DFT results

We ran r²SCAN on MgRbBO3 in #198 and found that its total magnetic moment per atom is 0.00 Bohr magnetons per atom.
When KPu2I6 in P-31m is calculated with r2SCAN+U, the total magnetic moment per atom is 1.22 Bohr magnetons per atom.
When the (010) surface of RuNi5 in Pmmn (3.7 Å film) is calculated with r2SCAN+rVV10, the total magnetic moment per atom is 1.05 Bohr magnetons per atom.
We ran r²SCAN on Sn3Fe2Sb in #42 and found that its total magnetic moment per atom is 0.79 Bohr magnetons per atom.
When K4Bi2Si2O13C2 in #166 is calculated with r2SCAN+rVV10, the total magnetic moment per atom is 0.00 Bohr magnetons per atom.
We ran r2SCAN+rVV10 on CuC10N2H6Br6 in #2 and found that its total magnetic moment per atom is 0.04 Bohr magnetons per atom.
When Fe3Co4Mn3 in P3m1 (on the lattice of Fe3Co4Pd3) is calculated with HSEsol, the total magnetic moment per atom is 2.87 Bohr magnetons per atom.
When BaGdCo2O5 in P4/mmm is calculated with r2SCAN+U, the total magnetic moment per atom is 0.78 Bohr magnetons per atom.
We ran r²SCAN on Pt4PdMn3 in #65 and found that its total magnetic moment per atom is 0.53 Bohr magnetons per atom.
When Mg3GeSb4B4F34 in #148 is calculated with r2SCAN+rVV10, the total magnetic moment per atom is 0.00 Bohr magnetons per atom.
When VFe in P4/nmm is calculated with LDA, the total magnetic moment per atom is 0.70 Bohr magnetons per atom. Experimentally, VFe (CuZn type, Pm-3m) has a saturation moment per atom of 0.49 μB (0 K, ordered state).
When Pt4ThK in #216 is calculated with r²SCAN, the total magnetic moment per atom is 0.00 Bohr magnetons per atom.